[HSE06 + SOC] Ba6HfO8 (Fm-3m, cubic), electrons: thermoelectric power at 900 K and a carrier density of 1e+18 cm⁻³ = -609 μV K⁻¹, thermoelectric power at 900 K and a carrier density of 1e+19 cm⁻³ = -412 μV K⁻¹, thermoelectric power at 900 K and a carrier density of 1e+20 cm⁻³ = -233 μV K⁻¹, thermoelectric power at 900 K and a carrier density of 1e+21 cm⁻³ = -128 μV K⁻¹
[r2SCAN + SOC] Li2TeO3 (C2/c, monoclinic), electrons: thermoelectric power at 900 K and a carrier density of 1e+18 cm⁻³ = -721 μV K⁻¹, thermoelectric power at 900 K and a carrier density of 1e+19 cm⁻³ = -522 μV K⁻¹, thermoelectric power at 900 K and a carrier density of 1e+20 cm⁻³ = -324 μV K⁻¹, thermoelectric power at 900 K and a carrier density of 1e+21 cm⁻³ = -129 μV K⁻¹
[HSE06 + SOC] Pd(NO3)2 (P21/c, monoclinic), electrons (remark: The electrons are so heavy that they may hop rather than move in bands, which the calculation assumes): thermoelectric power at 900 K and a carrier density of 1e+18 cm⁻³ = -854 μV K⁻¹, thermoelectric power at 900 K and a carrier density of 1e+19 cm⁻³ = -656 μV K⁻¹, thermoelectric power at 900 K and a carrier density of 1e+20 cm⁻³ = -458 μV K⁻¹, thermoelectric power at 900 K and a carrier density of 1e+21 cm⁻³ = -256 μV K⁻¹
[r2SCAN + SOC] PtS2 (R-3m, rhombohedral), holes (remark: The undoped crystal's own electrons and holes change the coefficient by 10 μV/K or more up to 10¹⁸ per cm³ at 900 K, and the second set's often at heavier doping and lower temperature too. Those values hang on the gap, and on giving electrons and holes the same relaxation time. r2SCAN usually makes a gap too narrow. HSE06 gives these bands a gap of 2.11 eV): thermoelectric power at 900 K and a carrier density of 1e+18 cm⁻³ = 828 μV K⁻¹, thermoelectric power at 900 K and a carrier density of 1e+19 cm⁻³ = 646 μV K⁻¹, thermoelectric power at 900 K and a carrier density of 1e+20 cm⁻³ = 448 μV K⁻¹, thermoelectric power at 900 K and a carrier density of 1e+21 cm⁻³ = 248 μV K⁻¹
[hybrid DFT (HSE06)] zircon-type TmPO4, holes: thermoelectric power at 900 K and a carrier density of 1e+18 cm⁻³ = 863 μV K⁻¹, thermoelectric power at 900 K and a carrier density of 1e+19 cm⁻³ = 665 μV K⁻¹, thermoelectric power at 900 K and a carrier density of 1e+20 cm⁻³ = 467 μV K⁻¹, thermoelectric power at 900 K and a carrier density of 1e+21 cm⁻³ = 275 μV K⁻¹
[HSE06 + SOC] BaPd2Se4 (P21/m, monoclinic), electrons: thermoelectric power at 900 K and a carrier density of 1e+18 cm⁻³ = -570 μV K⁻¹, thermoelectric power at 900 K and a carrier density of 1e+19 cm⁻³ = -386 μV K⁻¹, thermoelectric power at 900 K and a carrier density of 1e+20 cm⁻³ = -196 μV K⁻¹, thermoelectric power at 900 K and a carrier density of 1e+21 cm⁻³ = -51 μV K⁻¹
[HSE06 + SOC] Sr(BH4)2 (Pbcn, orthorhombic), electrons: thermoelectric power at 900 K and a carrier density of 1e+18 cm⁻³ = -724 μV K⁻¹, thermoelectric power at 900 K and a carrier density of 1e+19 cm⁻³ = -526 μV K⁻¹, thermoelectric power at 900 K and a carrier density of 1e+20 cm⁻³ = -329 μV K⁻¹, thermoelectric power at 900 K and a carrier density of 1e+21 cm⁻³ = -146 μV K⁻¹
[r2SCAN + SOC] perovskite SrTaO2N (I4/mcm), electrons (remark: The undoped crystal's own electrons and holes change the coefficient by 10 μV/K or more up to 10¹⁸ per cm³ at 900 K, and the second set's often at heavier doping and lower temperature too. Those values hang on the gap, and on giving electrons and holes the same relaxation time. r2SCAN usually makes a gap too narrow. HSE06 gives these bands a gap of 1.94 eV): thermoelectric power at 900 K and a carrier density of 1e+18 cm⁻³ = -681 μV K⁻¹, thermoelectric power at 900 K and a carrier density of 1e+19 cm⁻³ = -508 μV K⁻¹, thermoelectric power at 900 K and a carrier density of 1e+20 cm⁻³ = -314 μV K⁻¹, thermoelectric power at 900 K and a carrier density of 1e+21 cm⁻³ = -134 μV K⁻¹